Calculated properties

compound	space group	system	theory	remark	result
Ta2Co2AlBi	I-42d	-	SevenNet-0 (machine-learned potential)	-	elastic modulus C44 28.59 GPa; ν (Hill average) 0.383; polycrystalline P-wave velocity 4.139 km/s; transverse wave speed cT in a polycrystalline solid 1.801 km/s; elastic Debye temperature θD 234.0 K
Fr5HBr4	I4/m	-	PET-MAD-S 1.6 (machine-learned potential)	-	elastic modulus C44 0.89 GPa; ν (Hill average) 0.373; polycrystalline P-wave velocity 1.562 km/s; transverse wave speed cT in a polycrystalline solid 0.704 km/s; elastic Debye temperature θD 65.60 K
YHfZr6Cu4	I4mm	-	MACE-MPA-0 (machine-learned potential)	-	elastic modulus C44 59.66 GPa; ν (Hill average) 0.312; polycrystalline P-wave velocity 4.590 km/s; transverse wave speed cT in a polycrystalline solid 2.401 km/s; elastic Debye temperature θD 294.9 K
Ag3SbTe4	I-42m	-	MACE-MPA-0 (machine-learned potential)	-	elastic modulus C44 11.37 GPa; ν (Hill average) 0.398; polycrystalline P-wave velocity 2.801 km/s; transverse wave speed cT in a polycrystalline solid 1.151 km/s; elastic Debye temperature θD 119.5 K
BaPdCl6	R-3m	-	PET-OMat-S+D3(BJ) (machine-learned potential)	-	elastic modulus C44 17.16 GPa; ν (Hill average) 0.319; polycrystalline P-wave velocity 3.323 km/s; transverse wave speed cT in a polycrystalline solid 1.715 km/s; elastic Debye temperature θD 194.9 K
ZrVAs	I4/mmm	-	SevenNet-l3i5 (machine-learned potential)	-	elastic modulus C44 64.97 GPa; ν (Hill average) 0.324
Cu2Ge	Fm-3m	-	GGA-PBEsol	-	elastic modulus C44 29.24 GPa; ν (Hill average) 0.416; polycrystalline P-wave velocity 4.350 km/s; transverse wave speed cT in a polycrystalline solid 1.645 km/s; elastic Debye temperature θD 227.2 K
In3GaAs3Bi	R3m	-	PET-OMat-S (machine-learned potential)	-	elastic modulus C44 20.57 GPa; ν (Hill average) 0.273; polycrystalline P-wave velocity 3.628 km/s; transverse wave speed cT in a polycrystalline solid 2.028 km/s; elastic Debye temperature θD 214.9 K
BaGa2SiN4	I-42m	-	PET-MAD-S 1.6 (machine-learned potential)	-	elastic modulus C44 84.42 GPa; ν (Hill average) 0.299; polycrystalline P-wave velocity 6.373 km/s; transverse wave speed cT in a polycrystalline solid 3.410 km/s; elastic Debye temperature θD 483.1 K
ZnCdSn2Sb4	I-4	-	PET-OMat-S (machine-learned potential)	-	elastic modulus C44 23.36 GPa; ν (Hill average) 0.310; polycrystalline P-wave velocity 3.260 km/s; transverse wave speed cT in a polycrystalline solid 1.711 km/s; elastic Debye temperature θD 174.9 K
CaNi2Zn2	I4/mmm	-	PET-OMat-S (machine-learned potential)	-	elastic modulus C44 34.30 GPa; ν (Hill average) 0.354; polycrystalline P-wave velocity 4.479 km/s; transverse wave speed cT in a polycrystalline solid 2.130 km/s; elastic Debye temperature θD 279.4 K
MnZn2InN	P4/mmm	-	MACE-MPA-0 (machine-learned potential)	-	elastic modulus C44 20.01 GPa; ν (Hill average) 0.389; polycrystalline P-wave velocity 4.038 km/s; transverse wave speed cT in a polycrystalline solid 1.721 km/s; elastic Debye temperature θD 235.4 K
BaAs2Te4	R-3m	-	DFT-LDA	-	elastic modulus C44 49.87 GPa; ν (Hill average) 0.266; polycrystalline P-wave velocity 3.793 km/s; transverse wave speed cT in a polycrystalline solid 2.143 km/s; elastic Debye temperature θD 227.8 K
K2InBiI6	R3	-	PET-OMat-S (machine-learned potential)	-	elastic modulus C44 5.80 GPa; highest zone-center phonon frequency of the computed cell 102.7 1/cm; ν (Hill average) 0.331; polycrystalline P-wave velocity 2.046 km/s; transverse wave speed cT in a polycrystalline solid 1.029 km/s; elastic Debye temperature θD 93.82 K
ZrNbTiN3	P-3m1	-	SevenNet-l3i5 (machine-learned potential)	-	elastic modulus C44 104.9 GPa; ν (Hill average) 0.295; polycrystalline P-wave velocity 7.946 km/s; transverse wave speed cT in a polycrystalline solid 4.283 km/s; elastic Debye temperature θD 642.6 K
TaWCo6	P4/mmm	-	MACE-MPA-0 (machine-learned potential)	-	elastic modulus C44 161.1 GPa; ν (Hill average) 0.270; polycrystalline P-wave velocity 5.809 km/s; transverse wave speed cT in a polycrystalline solid 3.262 km/s; elastic Debye temperature θD 472.7 K
Na2MgSnS4	I-42m	-	PET-MAD-S 1.6+D3(BJ) (machine-learned potential)	-	elastic modulus C44 9.31 GPa; ν (Hill average) 0.309; polycrystalline P-wave velocity 4.236 km/s; transverse wave speed cT in a polycrystalline solid 2.227 km/s; elastic Debye temperature θD 268.8 K
Ga5AlAs4Bi2	P3m1	-	PET-OMAD-S (machine-learned potential)	-	elastic modulus C44 18.33 GPa; ν (Hill average) 0.315; polycrystalline P-wave velocity 3.758 km/s; transverse wave speed cT in a polycrystalline solid 1.952 km/s; elastic Debye temperature θD 221.0 K
YLu2Hg3	P4/mmm	-	SevenNet-l3i5 (machine-learned potential)	-	elastic modulus C44 19.28 GPa; ν (Hill average) 0.405; polycrystalline P-wave velocity 2.767 km/s; transverse wave speed cT in a polycrystalline solid 1.108 km/s; elastic Debye temperature θD 127.8 K
HfSiSe4	I41/a	-	PET-OMat-S (machine-learned potential)	-	elastic modulus C44 15.73 GPa; highest zone-center phonon frequency of the computed cell 344.4 1/cm; ν (Hill average) 0.349; polycrystalline P-wave velocity 4.184 km/s; transverse wave speed cT in a polycrystalline solid 2.015 km/s; elastic Debye temperature θD 239.5 K
RbKMgH4	I4mm	-	PET-OMAD-S (machine-learned potential)	-	elastic modulus C44 9.49 GPa; ν (Hill average) 0.194; polycrystalline P-wave velocity 4.278 km/s; transverse wave speed cT in a polycrystalline solid 2.635 km/s; elastic Debye temperature θD 342.5 K
MgHf2C	R3m	in the MgTi2C lattice	SevenNet-0 (machine-learned potential)	-	elastic modulus C44 27.65 GPa; ν (Hill average) 0.364; polycrystalline P-wave velocity 3.988 km/s; transverse wave speed cT in a polycrystalline solid 1.845 km/s; elastic Debye temperature θD 248.7 K
Ir2NiSn	P4/mmm	-	SevenNet-0 (machine-learned potential)	-	elastic modulus C44 51.13 GPa; ν (Hill average) 0.393; polycrystalline P-wave velocity 4.209 km/s; transverse wave speed cT in a polycrystalline solid 1.767 km/s; elastic Debye temperature θD 240.3 K
Hg5SeTe4	R3m	-	GGA-PBEsol	-	elastic modulus C44 12.07 GPa; ν (Hill average) 0.356; polycrystalline P-wave velocity 2.789 km/s; transverse wave speed cT in a polycrystalline solid 1.320 km/s; elastic Debye temperature θD 137.4 K
V2Rh2In	I4/mmm	-	MACE-MPA-0 (machine-learned potential)	-	elastic modulus C44 69.93 GPa; ν (Hill average) 0.343; polycrystalline P-wave velocity 4.912 km/s; transverse wave speed cT in a polycrystalline solid 2.399 km/s; elastic Debye temperature θD 324.5 K
MgTaCu2	P4/mmm	-	MACE-MPA-0 (machine-learned potential)	-	elastic modulus C44 76.45 GPa; ν (Hill average) 0.322; polycrystalline P-wave velocity 4.345 km/s; transverse wave speed cT in a polycrystalline solid 2.225 km/s; elastic Debye temperature θD 300.2 K
MgRh2S4	Fd-3m	-	r²SCAN	-	elastic modulus C44 48.65 GPa; ν (Hill average) 0.341; polycrystalline P-wave velocity 5.883 km/s; transverse wave speed cT in a polycrystalline solid 2.892 km/s; elastic Debye temperature θD 365.9 K
CuYS2	P-4m2	-	PET-OMat-S (machine-learned potential)	doubtful: the cell is unstable against strain in DFT	elastic modulus C44 0.39 GPa; ν (Hill average) 0.463
Hg3STe2	P63mc	-	Stillinger-Weber (force field)	-	elastic modulus C44 14.79 GPa; ν (Hill average) 0.351; polycrystalline P-wave velocity 2.951 km/s; transverse wave speed cT in a polycrystalline solid 1.413 km/s; elastic Debye temperature θD 151.4 K
RuCd2	P4/mmm	-	HSE	-	elastic modulus C44 45.92 GPa; largest local spin magnetic moment μ_spin 0.874 Bohr magnetons; ν (Hill average) 0.307; polycrystalline P-wave velocity 4.126 km/s; transverse wave speed cT in a polycrystalline solid 2.177 km/s; elastic Debye temperature θD 261.2 K
FeCo5Zn2	I4/mmm	-	MACE-MPA-0 (machine-learned potential)	-	elastic modulus C44 128.4 GPa; ν (Hill average) 0.328; polycrystalline P-wave velocity 5.611 km/s; transverse wave speed cT in a polycrystalline solid 2.841 km/s; elastic Debye temperature θD 416.4 K
In4P2BiSb	P3m1	-	PET-OMat-S (machine-learned potential)	-	elastic modulus C44 14.49 GPa; ν (Hill average) 0.316; polycrystalline P-wave velocity 3.421 km/s; transverse wave speed cT in a polycrystalline solid 1.773 km/s; elastic Debye temperature θD 185.8 K